Calculated properties

crystal  space group  method  magnetic moment [μB per formula unit]
NiCoSe2  R-3m  PBEsol  0.49